r²SCAN+rVV10 run on K3SbS4 (I-43m, cubic) (remark: has imaginary modes) finished: most imaginary phonon frequency = -39 cm-1, highest phonon frequency = 378 cm-1, highest longitudinal phonon frequency at gamma = 378 cm-1
WC run on TiPdTe4 (P-3m1, trigonal) (remark: doubtful: it includes the strain energy of another functional's geometry) finished: formation energy = -0.5 eV/atom
r²SCAN+rVV10 run on KHgRhCl6 (P-31c, trigonal) (remark: has imaginary modes; without LO-TO splitting) finished: highest zone-center phonon frequency = 333 cm-1
HSE06 + spin-orbit coupling run on Na(C2H5O2N)(NO3) (Cc), holes finished: highest power factor over relaxation time (300 K) = 8.0 ×10¹⁰ W/(m K² s), highest power factor over relaxation time (600 K) = 11 ×10¹⁰ W/(m K² s), highest power factor over relaxation time (900 K) = 11 ×10¹⁰ W/(m K² s)
r²SCAN+rVV10 run on Cu2CdSnTe4(001) (I-42m) grown on SiC(100) (F-43m) finished: shortest distance across = 2.08 Å, interface dipole = -1.29 eV
DFT-HSE06 run on TeSe5 (C2), O on Se's site, site 4c at 0.11 0.62 0.82 finished: transition level above valence band (0/-2) = 0.91 eV, transition level below conduction band (0/-2) = 0.47 eV
r²SCAN+U run on Cu2CoO3 (Pmmn, orthorhombic), at 600 K finished: cubic forces at classical thermal displacements percent of harmonic = 29, four phonon percent of heat carrying phonons scattering = 17, tunnelling percent of conductivity = 8
r²SCAN+rVV10 run on 2H-NbSe2 (P63/mmc, hexagonal) finished: states at the Fermi level per eV per atom of its element (Nb 4d) = 0.61, states at the Fermi level per eV per atom of its element (Se 4p) = 0.089
DFT-HSE06 run on Sr2MnNbO6 (C2/m, monoclinic) finished: calculated band gap = 2.3 eV
r²SCAN+rVV10 run on CuAlIBr3 (P1, triclinic) finished: electrons per atom (filled shells, Cu 3d) = 9.9, band centre from the valence band top (filled shells, Cu 3d) = -0.56 eV, electrons per atom (filled shells, Al 3p) = 1.6, electrons per atom (filled shells, I 5p) = 5.3, band centre from the valence band top (filled shells, I 5p) = -2.56 eV, electrons per atom (filled shells, Br 4p) = 5.4
DFT-r2SCAN run on Mg14HfZn (P-6m2) finished: resistivity times mean free path along worst axis = 28.4 ×10⁻¹⁶ Ω m²
r²SCAN with HSE06 band edges run on Li4UO5 (I4/m, tetragonal), S-on-O substitution, site 8h at 0.09 0.71 0, in the growth that favours it most finished: formation energy with Fermi level at valence band top (charge +3) = -0.48 eV, formation energy with Fermi level at valence band top (charge +2) = -0.14 eV, formation energy with Fermi level at valence band top (charge +1) = 0.58 eV, formation energy with Fermi level at valence band top (charge 0) = 1.57 eV
mBEEF run on Ta2Co3Ni (R-3m, rhombohedral) finished: formation energy = -0.2 eV/atom
DFT-r2SCAN run on W2Ir3B5 (Imm2, orthorhombic) finished: formation energy = -0.4 eV/atom
DFT-r2SCAN run on Fe3SnGe2 (P6/mmm, hexagonal) finished: unscreened plasma energy of free electrons = 2.35 eV, least unscreened plasma energy over polarisations = 1.96 eV, lowest plasmon = 17.50 eV, sunlight absorbed by an opaque piece = 45 %, daylight through a 10 nm film = 26 %, width of hyperbolic range = 0.00 eV
DFT-r2SCAN run on Na3Ce2ThS6 (C2/m, monoclinic) finished: resistivity times mean free path along worst axis = 169 ×10⁻¹⁶ Ω m²
DFT-r2SCAN run on SrCa2BN3 (P4/mmm) finished: hole mass (in the ab plane) = 0.53 m_e
DFT-r2SCAN run on CrSiSe2F (P4/mmm, tetragonal) finished: mean Bader charge (Cr) = 1.03 e, mean Bader charge (Si) = 1.87 e, mean Bader charge (Se) = -0.97 e, mean Bader charge (F) = -0.96 e
r²SCAN + spin-orbit coupling run on ZrAs2 (Pnma, orthorhombic), holes (remark: The undoped crystal's own electrons and holes change the coefficient by 10 μV/K or more up to 10²⁰ per cm³ at 300 K, up to 10²¹ at 600 K and up to 10²¹ at 900 K, and the second set's often at heavier doping and lower temperature too. Those values, of which some even have their sign reversed, hang on the overlap, and on giving electrons and holes the same relaxation time. r2SCAN can close a real gap. HSE06 gives these bands no gap) finished: Seebeck coefficient at 900 K (doping 1e+18 per cm³) = -13 μV/K, Seebeck coefficient at 900 K (doping 1e+19 per cm³) = -12 μV/K, Seebeck coefficient at 900 K (doping 1e+20 per cm³) = -8 μV/K, Seebeck coefficient at 900 K (doping 1e+21 per cm³) = 32 μV/K
ensemble Monte Carlo (on r²SCAN's valleys corrected by HSE06) run on BeB2Se4 (I-4, tetragonal), bands: hse06, direction: fastest, kelvin: 300, field: 100, length: 50 (remark: still rising where the simulation ends) finished: maximum drift velocity of electrons = 1.08 10⁷ cm/s
r²SCAN+D4 run on ordered CsK1.5Na0.5H2Cl (C2, monoclinic) finished: lowest optical phonon at the zone centre (negative if imaginary) = 39.33 cm⁻¹, mean electronic relative permittivity = 2.352, long-wavelength refractive index (mean over directions) = 1.534
DFT-r2SCAN run on Bi2ZnO4 (C2/m, monoclinic) finished: shear modulus = 29.6 GPa, Young's modulus = 76.2 GPa, Poisson ratio = 0.29, density = 8.62 g/cm³, hydrostatic bulk modulus = 58.1 GPa, universal anisotropy index = 1.8
r²SCAN+U run on NdFeO3(112) surface (Pnma, orthorhombic) (remark: 4f levels left out) finished: surface ionization energy = 5.8 eV
DFT-r2SCAN run on Lu2OSeF2 (R-3m, rhombohedral), +2% biaxial strain in the (11-20) plane finished: calculated band gap = 2.9 eV